DFT results

[r²SCAN+rVV10] EuGa2Te4 in Cccm: mean Bader charge on europium atoms = 1.46 e, mean Bader charge on gallium atoms = 0.69 e, mean Bader charge on tellurium atoms = -0.71 e
[r²SCAN+rVV10] Ba₂GaGeP in P2₁/m: barium 5p occupation number per atom = 6.0, occupied Ba 5p band centre relative to the VBM = -13.52 eV, gallium 4s occupation number per atom = 1.2, occupied Ga 4s band centre relative to the VBM = -6.78 eV, gallium 4p occupation number per atom = 2.2, germanium 4s occupation number per atom = 1.5
[r²SCAN+rVV10] Tc (0001)/InN (0001)A junction (remark: this method failed a lab check: work of separation): work per unit area to separate the interface into two free surfaces = 3.47 J m-2
[r²SCAN+rVV10] Ru (0001) on a PbF₂ (111) substrate: interfacial distance = 2.21 Å
[r²SCAN+rVV10] Fm-3m Na2S(110) on I-42d CuInS2(110): work per unit area to separate the interface into two free surfaces = 0.711 J m-2, shortest interatomic distance across the interface = 2.50 Å, interface dipole Δ = -1.41 eV
[r2SCAN] CuInGeS4 in I-4: K/μ = 1.94, longitudinal wave speed cL = 4.29 km/s, transverse elastic wave velocity vt = 2.37 km/s, average speed of sound = 2.64 km/s, θ_Debye = 279 K, minimum lattice thermal conductivity κ_min = 0.63 W/(m·K)
[HSE06 + spin-orbit coupling] Ag2SnTe2Se in Cmc21, electrons: S (900 K, doping 1e+18 cm⁻³) = -194 uV/K, S (900 K, doping 1e+19 cm⁻³) = -184 uV/K, S (900 K, doping 1e+20 cm⁻³) = -116 uV/K
[LDA] Cs3OsS4 in I4/mmm: DOS within ~0.2 eV of EF = 0.896 states/eV per atom, maximum spin magnetic moment on a single atom = 0.000 Bohr magnetons
[r²SCAN+rVV10] MoSe₄Te₄W₃ in P3m1: electron density-of-states effective mass = 1.5 mₑ, 300 K effective density of conduction-band states NC = 4.4e+19 cm^-3, energy separation between the two lowest conduction bands = 0.00 eV, effective hole mass = 0.90 mₑ, mh* (DOS) = 1.4 mₑ, valence band effective density of states Nv at 300 K = 4.3e+19 cm^-3
[r²SCAN+rVV10 with HSE06 band edges] Cd₂HgSe₃ in Cc, substitutional F impurity at the Se site (F_Se), 4a site (0.37, 0.42, 0.12), most favorable growth conditions for the defect: E_f(q = +1, EF = E_VBM) = 0.23 eV, E_f(q = 0, EF = E_VBM) = 1.16 eV, E_f(q = -1, EF = E_VBM) = 2.31 eV
[r²SCAN+rVV10] Mo₃PbS₆ in P-6m2: calculated density = 5.81 g/cc, energy above the convex hull of competing phases = 47 meV/atom, E_coh per atom = 4.80 eV/atom, electronic DOS g(EF) = 0.10 per eV per atom
[r2SCAN] Co₄Zr₅ in C2/m: largest sphere-integrated spin magnetic moment = 0.52 Bohr magnetons
[r²SCAN with HSE06 band edges] calcite-type InBO3 in R-3c, interstitial H, in the growth that favours it most: defect formation energy at mid-gap = 0.72 eV
[r2SCAN] Al₂HgSe₄ in Fd-3m: electron density-of-states effective mass = 0.072 mₑ, 300 K effective density of conduction-band states NC = 4.8e+17 cm^-3, energy separation between the two lowest conduction bands = 0.37 eV, effective hole mass = 0.57 mₑ, mh* (DOS) = 4.8 mₑ, valence band effective density of states Nv at 300 K = 2.6e+20 cm^-3
[SevenNet-0+D3(BJ) (machine-learned potential)] Au4SnSiS6 in Cm: softest optical mode frequency at q = 0 (negative if unstable) = 17.82 cm⁻¹
[r²SCAN+rVV10 with HSE06 band edges] monolayer SnSe2 on MoSi2(110) (remark: the sheet didn't stay whole; this method failed a lab check: a barrier's change between two contacts, against spectra): electron barrier height = 0.596 eV, hole barrier height = 0.839 eV
[PBEsol, with HSE06's band energies] 3R-Se₂W, carriers: electrons (remark: not converged): mobility of electrons along the most favourable axis, calculated with full matrix elements = 920 cm²/Vs, μe ⊥ c (tetragonal, trigonal or hexagonal) = 890 cm²/Vs, electron mobility along [001] (tetragonal) or [0001] (trigonal or hexagonal) = 920 cm²/Vs, electron weighted mobility μw = 1000 cm²/Vs, electron momentum relaxation time = 250 fs
[HSE06] Mg2CdZnS4 in I-42m, Zn on Mg's site (remark: further charges may be stable): trap level Et − Ev (2+/0) = 0.08 eV, trap depth Ec − Et (2+/0) = 3.38 eV
[DD-RSH-CAM] IOTm in P4/nmm, substitutional N impurity at the O site (N_O) (remark: further charges may be stable; 4f levels left out): trap level Et − Ev (+/0) = 0.68 eV, trap depth Ec − Et (+/0) = 4.30 eV, trap level Et − Ev (0/-) = 0.96 eV, trap depth Ec − Et (0/-) = 4.02 eV
[PBEsol] Cs2LiAuF6 in I4/mmm (remark: without LO-TO splitting): ω_max(Γ) = 583 cm⁻¹
[HSE06] Al₄Ge₂LaNi in R-3m: softest optical mode frequency at q = 0 (negative if unstable) = 82.21 cm⁻¹
[PBEsol] CsF₃ in R-3m (remark: without LO-TO splitting): ω_max(Γ) = 464 cm⁻¹
[r²SCAN+U] LuO₄W in P2/c, at a temperature of 600 K: phonon thermal conductivity along the a axis = 3.9 W/(m·K), b-axis lattice thermal conductivity = 2.5 W/(m·K), κL,c = 3.9 W/(m·K)
[HSE06 + spin-orbit coupling] chalcopyrite AgAlSe₂, p-type conduction: S (900 K, doping 1e+18 cm⁻³) = 766 uV/K, S (900 K, doping 1e+19 cm⁻³) = 568 uV/K, S (900 K, doping 1e+20 cm⁻³) = 372 uV/K, S (900 K, doping 1e+21 cm⁻³) = 186 uV/K